* ZrPb in Pm3̄m: GGA-PBEsol cell volume V 46.09 Å³, number of atoms in the cell 2
* ZrAu₂ in I4/mmm: r²SCAN cell volume V (6 atoms) 112.5 Å³, volume per atom 18.75 Å³
* Y₂FeRuO₇ in Imma: r²SCAN+U cell volume V (44 atoms) 520.5 Å³
* Ni₅SiAs in P4/mmm: HSE06 cell volume V 80.37 Å³, number of formula units Z 1
* CsNO2 in Amm2: r²SCAN cell volume V (Z = 2) 163.4 Å³, volume per atom 20.43 Å³
* NaSmP₂S₆ in P2₁/c: r²SCAN+D3 cell volume V (Z = 4) 862.0 Å³, volume per atom 21.55 Å³
* MnNi6Al in P4/mmm: r²SCAN cell volume V (Z = 1) 88.56 Å³, volume per atom 11.07 Å³
* YMg₁₆Al₁₂ in I4̄3m: r²SCAN cell volume V (58 atoms) 1150 Å³